Task: estimate the r2SCAN+rVV10 result for tetragonal PrSF (001) with a cubic ThO2 (111) overlayer.
Answer: work of separation (WoS) 0.437 J/m2, shortest film–substrate distance 2.46 Å and interface dipole (ID) -0.664 eV

Q: What does r2SCAN+rVV10 give for Fm-3m Cu(110) on P-4m2 InGaAs2(100) [zincblende (110)] (remark: this method failed a lab check: work of separation)?
A: The work of separation (WoS) is 1.73 J/m2.

Q: What does r2SCAN+rVV10 give for Si-terminated La2SiO5 (010) with an Ir (111) overlayer (remark: this method failed a lab check: a work of adhesion's change between two substrates)?
A: The interfacial cleavage energy is 1.10 J/m2, the Wad (capped at 2γ_metal) is 1.10 J/m2 and the equilibrium contact angle is 128 deg.

Task: estimate the r2SCAN+rVV10 result for F-43m BeSe(110) on Fm-3m ZrO2(110).
Answer: work of separation (WoS) 1.70 J/m2, shortest film–substrate distance 1.59 Å and interface dipole (ID) 3.04 eV